{"compound": "KBC4N4", "space_group": "I41/a", "method": "r2SCAN meta-GGA", "electric field gradient (EFG) Vzz at potassium nuclei [×10²¹ V/m²]": -0.79, "asymmetry parameter of the electric field gradient at K": 0.00, "K quadrupolar coupling magnitude [MHz]": 1.16, "highest ν_NQR(K) [MHz]": 0.578, "electric field gradient (EFG) Vzz at boron nuclei [×10²¹ V/m²]": 0.021, "asymmetry parameter of the electric field gradient at B": 0.00}